First-principles data

Calculations on ZrIrBi (space group F-43m) with r2SCAN yield a volume of the conventional unit cell (Z = 4) of 268.0 Å³. Calculations on K4Li2AsP (space group Amm2) with PET-OMat-S (machine-learned potential) yield a unit cell volume of 481.2 Å³ and a number of formula units Z of 2. With r2SCANh, we obtain for LiLuMo2O8 (space group I-4m2) a unit-cell volume of 323.0 Å³ and a number of formula units Z of 2. With LDA, we obtain for Sc4Au3Cu (space group P4/mmm) a unit cell volume of 142.3 Å³ and a number of atoms in the cell of 8. Calculations on YInAlGaO6 (space group R3) with r2SCAN+D3(BJ)-ATM yield a unit cell volume (hexagonal axes) of 317.4 Å³ and a number of formula units Z of 3. Calculations on WSeTe (space group P-6m2) with PET-OMat-S+D3(BJ) (machine-learned potential) yield a unit cell volume (Z = 2) of 132.6 Å³. Calculations on Si10GeCSn8 (space group P1) with PET-OMat-S (machine-learned potential) yield a cell volume (Z = 1) of 492.5 Å³ and a volume per atom of 24.62 Å³. Calculations on B1 AgCl with PBE+D3(BJ) yield a conventional cell volume of 169.2 Å³ and a number of atoms in the cell of 8. With r2SCAN, we obtain for B2Te3S6 (space group R-3c) a conventional cell volume (hexagonal axes, 66 atoms) of 2011 Å³. With r2SCAN, we obtain for CuTaO3 (space group R-3c) a volume of the unit cell (hexagonal axes, 30 atoms) of 330.0 Å³. Calculations on Mo2B3 (space group Cmcm) with PBEsol yield a unit-cell volume of 185.1 Å³, a number of atoms in the cell of 20 and a volume per atom of 9.253 Å³. Calculations on La2Rh3GaSi4 (space group P-4m2) with r2SCAN yield a unit cell volume of 179.1 Å³ and a number of formula units Z of 1. With r2SCAN, we obtain for Co6NiSn2Si2 (space group P3m1) a conventional cell volume of 140.0 Å³, a number of formula units Z of 1 and a volume per atom of 12.73 Å³. With SevenNet-l3i5 (machine-learned potential), we obtain for sphalerite (ZnS) a unit cell volume of 161.9 Å³ and a number of formula units Z of 4. With r2SCAN+rVV10, we obtain for Cs2SnGeBr6 (space group R3m) a cell volume (hexagonal axes, 30 atoms) of 1085 Å³. Calculations on Sc2SnN (space group R-3m) with MS-PBEl yield a unit-cell volume (hexagonal axes, Z = 3) of 206.5 Å³.